DFT results

1. La2B3Cl in P-6m2: r²SCAN shear modulus G 49.7 GPa, Young's modulus 122 GPa, ν 0.23, calculated density 5.27 g/cc, bulk modulus of elasticity 73.8 GPa, universal elastic anisotropy index 0.54
2. D019 MoCo3 in P63/mmc: r²SCAN shear modulus G 121 GPa, Young's modulus 308 GPa, ν 0.28, calculated density 9.82 g/cc, bulk modulus of elasticity 231 GPa, universal elastic anisotropy index 0.13